Simulation summary

At the r2SCAN level, Sc2Se3 (C2/c) shows a heat capacity at 50 K and constant volume of 37.0 J/(mol K), a heat capacity at 100 K and constant volume of 81.0 J/(mol K), a heat capacity at 200 K and constant volume of 110.0 J/(mol K), a heat capacity at 298 K and constant volume of 118.0 J/(mol K), a heat capacity at 600 K and constant volume of 123.0 J/(mol K) and a heat capacity at 1000 K and constant volume of 124.0 J/(mol K).
At the r2SCAN level, Cu13Si2 (P-1) shows a hull distance of 28 meV/atom, an E_coh of 4.02 eV per atom, a N(EF) of 0.27 per eV per atom, a γ_bare of 9.4 mJ/(mol K²) and a mass per unit volume of 8.46 g/cm^3.
According to r2SCAN, HfTiPd6 (P4/mmm) has a hull distance of 12 meV/atom, an E_coh of 5.21 eV per atom, a N(EF) of 0.19 per eV per atom, a γ_bare of 3.52 mJ/(mol K²), a mass per unit volume of 11.76 g/cm^3 and a ΔEf with SOC of -0.756 eV per atom.
At the PBEsol+DMFT level, Y6NiSi2 (P-62m) shows a Sommerfeld constant of 27.603 mJ/(mol K²).
At the r2SCAN level, LaFeSb2 (Pmma) shows a hull distance of 78 meV/atom, an E_coh of 4.12 eV per atom, a N(EF) of 0.40 per eV per atom, a γ_bare of 3.76 mJ/(mol K²), a mass per unit volume of 7.11 g/cm^3 and a ΔEf with SOC of -0.701 eV per atom.
At the r2SCAN level, Mo2Rh2Pt5 (C2/m) shows a hull distance of 21 meV/atom, an E_coh of 5.89 eV per atom, a N(EF) of 0.84 per eV per atom, a γ_bare of 17.73 mJ/(mol K²), a mass per unit volume of 17.06 g/cm^3 and a ΔEf with SOC of -0.269 eV per atom.
At the r2SCAN level, AuGaSn (Cmc21) shows a hull distance of 71 meV/atom, an E_coh of 3.27 eV per atom, a N(EF) of 0.29 per eV per atom, a γ_bare of 2.07 mJ/(mol K²), a mass per unit volume of 10.04 g/cm^3 and a ΔEf with SOC of -0.108 eV per atom.
At the r2SCAN level, Sr3SnGe3 (Cmcm) shows a hull distance of 45 meV/atom, an E_coh of 3.53 eV per atom, a N(EF) of 0.36 per eV per atom, a γ_bare of 5.95 mJ/(mol K²), a mass per unit volume of 5.08 g/cm^3 and a ΔEf with SOC of -0.633 eV per atom.